First-principles data

[r²SCAN] NaAl₂H₇ (sodium aluminum hydride) in Imma: volume of the conventional unit cell (40 atoms) = 403.2 Å³
[r²SCANh] Cu₁₆Si₇As₂Se₂₃ in P1: unit-cell volume = 999.4 Å³, number of atoms in the cell = 48
[GGA-PBEsol] Hf₃ZrPd₄Ge₄ (hafnium zirconium palladium germanide) in Pm: volume of the conventional unit cell = 198.2 Å³, number of formula units Z = 1
[LDA] Mo₂RhAl intermetallic in P4/mmm: conventional cell volume (Z = 1) = 57.12 Å³, volume per atom = 14.28 Å³
[rSCAN] CaCu intermetallic in R3̄m: volume of the conventional unit cell (hexagonal axes, 12 atoms) = 320.6 Å³
[r²SCAN] Co₂AgCu intermetallic in P4mm: unit-cell volume (Z = 1) = 50.79 Å³
[r²SCAN] alpha-Al₄SiC₄: cell volume = 201.6 Å³, number of atoms in the cell = 18, volume per atom = 11.20 Å³
[r²SCAN+D3(BJ)] NaVOCl₄ in C2: volume of the unit cell = 292.7 Å³, number of formula units Z = 2